First-principles data

1. ZnCsRbO₂ [No. 107]: r²SCAN+D3(BJ) cell volume (10 atoms) 245.3 Å³, volume per atom 24.53 Å³